Calculated properties

| compound | space group | functional | result |
|---|---|---|---|
| vanadium rhodium antimonide VRh6Sb | P4/mmm, No. 123 | r2SCAN | unscreened free-carrier plasma energy ħω_p 4.24 eV; lowest of the three principal unscreened plasma energies 3.89 eV; lowest volume plasmon energy E_p 21.47 eV; −ε_1/ε_2 at 633 nm 0.26; solar absorptivity of the opaque material 31 %; daylight transmittance of a 10 nm film 8 % |
| intermetallic Sc3NiPd2 | P-3m1, No. 164 | r2SCAN | unscreened free-carrier plasma energy ħω_p 6.36 eV; lowest of the three principal unscreened plasma energies 6.28 eV; lowest volume plasmon energy E_p 11.29 eV; −ε_1/ε_2 at 633 nm 0.49; solar absorptivity of the opaque material 39 %; daylight transmittance of a 10 nm film 52 % |
| Ca8Mg2Pt | C2/m | r2SCAN | unscreened free-carrier plasma energy ħω_p 3.01 eV; lowest of the three principal unscreened plasma energies 2.93 eV; lowest volume plasmon energy E_p 9.40 eV; −ε_1/ε_2 at 633 nm 1.4; solar absorptivity of the opaque material 30 %; daylight transmittance of a 10 nm film 57 % |
| Ru | Fmm2 | r2SCAN | unscreened free-carrier plasma energy ħω_p 7.85 eV; lowest of the three principal unscreened plasma energies 5.42 eV; lowest volume plasmon energy E_p 10.72 eV; −ε_1/ε_2 at 633 nm 0.27; solar absorptivity of the opaque material 26 %; daylight transmittance of a 10 nm film 5 % |
| intermetallic Mn3Ru4Al | Pmmm, No. 47 | r2SCAN | unscreened free-carrier plasma energy ħω_p 4.17 eV; lowest of the three principal unscreened plasma energies 3.40 eV; lowest volume plasmon energy E_p 15.50 eV; solar absorptivity of the opaque material 38 %; daylight transmittance of a 10 nm film 17 %; width of the hyperbolic region 0.00 eV |
| Ca2Ag2Au15 | R-3m | r2SCAN | unscreened free-carrier plasma energy ħω_p 5.22 eV; lowest of the three principal unscreened plasma energies 4.76 eV; −ε_1/ε_2 at 633 nm 1.7; solar absorptivity of the opaque material 29 %; daylight transmittance of a 10 nm film 47 %; width of the hyperbolic region 0.00 eV |
| intermetallic LaBi3 | Pm-3m, No. 221 | r2SCAN+rVV10 | unscreened free-carrier plasma energy ħω_p 6.63 eV; lowest volume plasmon energy E_p 13.44 eV; −ε_1/ε_2 at 633 nm 0.65; solar absorptivity of the opaque material 30 %; daylight transmittance of a 10 nm film 19 %; mean imaginary part of the interband dielectric function from 800 to 2500 nm 36 |
| Y3Rh2Cu | P-3m1 | r2SCAN | unscreened free-carrier plasma energy ħω_p 4.41 eV; lowest volume plasmon energy E_p 11.64 eV; −ε_1/ε_2 at 633 nm 0.48; solar absorptivity of the opaque material 40 %; daylight transmittance of a 10 nm film 43 %; width of the hyperbolic region 0.00 eV |